DFT results

LiNb₂O₅ in Cmcm was studied in PBEsol+U (remark: without LO-TO splitting), where its highest zone-center phonon equals 797 cm⁻¹.
Ta2Cu in P21/m was studied in MACE-MPA-0 (machine-learned potential) (remark: without LO-TO splitting), where its highest zone-center phonon equals 187 cm⁻¹.
Mg₂ScSbO₆ in R3 was studied in SevenNet-0 (machine-learned potential) (remark: without LO-TO splitting), where its highest zone-center phonon equals 681 cm⁻¹.
ZnMnF₆ in P312 was studied in MACE-MPA-0 (machine-learned potential) (remark: without LO-TO splitting), where its highest zone-center phonon equals 548 cm⁻¹.